First-principles data

Within rigid-ion Morse (force field), rhombohedral Cr<sub>3</sub>FeO<sub>6</sub> in R3 is found to have a volume of the unit cell (hexagonal axes) of 292.3 Å³, a number of atoms in the cell of 30 and a volume per atom of 9.745 Å³.
L12 ErPt<sub>3</sub> was studied in SCAN, where its cell volume equals 65.32 Å³, its number of atoms in the cell equals 4 and its volume per atom equals 16.33 Å³.
LiLaTe in P-6m2 was studied in r²SCAN+rVV10, where its unit cell volume (Z = 1) equals 76.26 Å³ and its volume per atom equals 25.42 Å³.
Within r²SCAN+rVV10, cubic MgBe<sub>3</sub>Se<sub>4</sub> in P-43m is found to have a unit cell volume (8 atoms) of 153.7 Å³.
AuIn2Sn2Sb in R-3m was studied in GGA-PBEsol, where its volume of the conventional unit cell (hexagonal axes) equals 449.7 Å³ and its number of atoms in the cell equals 18.
cubic NbPdCu<sub>4</sub> in F-43m was studied in GGA-PBEsol, where its cell volume (24 atoms) equals 304.9 Å³.
Within r²SCAN+rVV10, triclinic RbAgAuCl<sub>6</sub> in P1 is found to have a unit cell volume (9 atoms) of 251.6 Å³ and a volume per atom of 27.96 Å³.
Within r²SCAN+rVV10, orthorhombic NaBi<sub>3</sub>O<sub>4</sub>Cl<sub>2</sub> in Amm2 is found to have a unit cell volume (Z = 2) of 362.0 Å³.